Calculated properties

HSE06 hybrid DFT predicts that YPt2Pd (P4/mmm) has a conventional cell volume of 68.44 Å³, a number of formula units Z of 1 and a volume per atom of 17.11 Å³.